Computed values

Li2PbTeO6(0001) surface (R-3) by r2SCAN+rVV10 => surface semilocal ionisation energy 7.10 eV, surface semilocal electron affinity 4.73 eV
Y2Pt (C2/m) by DFT (r2SCAN) => resistivity times mean free path along worst axis 57.3 ×10⁻¹⁶ Ω m²
GaSb–InP heterointerface on a (110) InAs0.0625P0.9375 substrate by HSE06 + spin-orbit coupling => electron barrier from the first layer into the second -0.361 eV, hole barrier from the first layer into the second 1.30 eV, computed first layer's gap 0.416 eV, computed second layer's gap 1.36 eV
KI (Fm-3m) by r2SCAN+D3 (remark: of the electrons alone, at long wavelengths) => refractive index 1.67, birefringence 0.000; vs lab value: refractive index = 1.6201 (at 10020 nm, 298 K)
Sr6YCr(BO3)6 (R-3) by hybrid DFT (HSE06) => computed band gap 5.37 eV
manganese bismuth telluride (Bi2MnTe4) (R-3m), at T = 300 K by r2SCAN+rVV10 => median free path (heat carriers) 15 nm, median speed (heat carriers) 1.2 km/s, median lifetime (heat carriers) 12 ps
Zr6P2N (C2/m) by DFT (r2SCAN) => permittivity at 633 nm (ε1) 3.8, permittivity at 633 nm (ε2) 22
LiAgIn2Se4 (I-4) by r2SCAN+rVV10 => elastic constant (C16) 0.6 GPa
YNb2O5N (P1) by DFT (r2SCAN) => hole mass (along b) 0.95 m_e
P63/mmc WS2(0001) on P4/ncc Sr3SiO5(110) by r2SCAN+rVV10 with HSE06 band edges => valence offset (film less substrate) -0.169 eV, conduction offset (film less substrate) -4.28 eV
Ti3GaN2 (P63/mmc) by DFT (r2SCAN) => volume 11.8 Å³ per atom
GaAl7O12 (R-3), Al vacancy, 18f (0.0, 0.5, 0.15) by r2SCAN with HSE06 band edges => transition level above valence band (-2/-3) 3.34 eV, transition level below conduction band (-2/-3) 4.06 eV
ZnMoN2 (P63mc) by r2SCAN+rVV10 => bulk modulus 262 GPa
LaMg6Ge2 (P4/mmm) by DFT (r2SCAN) => plasma frequency 3.76 eV, rms Fermi velocity 6.32 ×10⁵ m/s, resistivity times mean free path 24.2 ×10⁻¹⁶ Ω m², lowest plasma frequency 3.63 eV, highest plasma frequency 4.01 eV, resistivity times mean free path along best axis 21.2 ×10⁻¹⁶ Ω m²
K2Mg2TeO6 (C2/m) by DFT (r2SCAN) => bulk over shear modulus 1.74, longitudinal sound speed 6.14 km/s, transverse sound speed 3.50 km/s, mean sound speed 3.89 km/s, Debye temperature 483 K, minimum lattice thermal conductivity 1.3 W/(m K)
palmierite-type lead orthovanadate by DFT (r2SCAN) => density 7.49 g/cm³